Calculations on Hf₂Fe₂Zn (space group Immm, no. 71) with DFT-PBEsol yield a unit-cell volume (10 atoms) of 152.1 Å³.
With DFT-r2SCAN, we obtain for KF₃ (space group R3̄m, no. 166) a unit cell volume (hexagonal axes) of 255.6 Å³ and a number of formula units Z of 3.